Simulation summary

Compound & Space group & Method & Average volume per atom [Å³/atom] \\
\hline
RbIrPoO$_{6}$ & No. 149 & DFT (r2SCAN) & 17.8 \\
Sr$_{2}$BiGaO$_{5}$ & No. 36 & DFT (r2SCAN) & 15.2 \\
Sr2CaCu2O4Cl2 & I4/mmm & r2SCAN+U & 15.4 \\
Ti$_{4}$GaN$_{2}$S & No. 187 & AM05 & 12.2 \\
ReCrB$_{2}$ & No. 38 & DFT (r2SCAN) & 9.1 \\
Ti$_{2}$(PO$_{4}$)$_{3}$ & No. 167 & DFT (r2SCAN) & 13.7 \\
Pt2CuAl & P4/mmm & OFR2 & 13.6 \\
AuIn$_{2}$S$_{3}$Cl & No. 166 & DFT (r2SCAN) & 23.3 \\